Calculated properties

Task: estimate the PBE0 result for Cr3B4 (Immm, no. 71) (remark: in its own antiferromagnetic order).
Answer: net moment per formula unit 0.00 μB

Task: estimate the r2SCAN result for Al6VHf (P4/mmm, no. 123).
Answer: net moment per formula unit 0.10 μB